Compound & Space group & Functional & Result \\
\hline
Cs2SnCl3Br & I4mm & LDA & ΔHf -1.90 eV per atom \\
PdPt2P & Cmcm & r2SCAN & hyperbolic spectral bandwidth Δ(ħω) 0.00 eV; ⟨ε2^inter⟩ (800–2500 nm) 27 \\
Ba2ThCd2Sb4 & C2/m & r²SCAN+rVV10 & Ba 5p PDOS per atom integrated over occupied states 6.0; mean energy of the filled barium 5p states measured from the valence band edge -13.98 eV; Th 6d PDOS per atom integrated over occupied states 2.6; Th 5f PDOS per atom integrated over occupied states 0.6; mean energy of the filled thorium 5f states measured from the valence band edge -1.19 eV; Cd 4d PDOS per atom integrated over occupied states 10 \\
C14S4F8 & P2_1/c & r²SCAN+rVV10 & average net Bader charge per C atom 0.30 e; average net Bader charge per S atom 0.27 e; average net Bader charge per F atom -0.66 e \\